Q: What does DFT-r2SCAN give for Al5CuIrLa (Imm2)?
A: The density of states at the Fermi energy is 0.31 per eV per atom.

Q: What does DFT-HSE06 give for Na2YNpTe4 (P2/m)?
A: The calculated bandgap is 1.66 eV.

Task: estimate the r2SCAN+rVV10 with HSE06 band edges result for an indium vacancy (V_In) in CuGeInSe4 (I-4) (in the growth environment that most promotes this defect) (remark: further charges may be stable).
Answer: formation energy at the VBM for charge state 0 2.88 eV, formation energy at the VBM for charge state -1 2.95 eV, formation energy at the VBM for charge state -2 3.67 eV and formation energy at the VBM for charge state -3 4.69 eV

Task: estimate the r2SCAN+rVV10 result for HgI6NpTl2 (R3).
Answer: magnetization M 0.30 Bohr magnetons per atom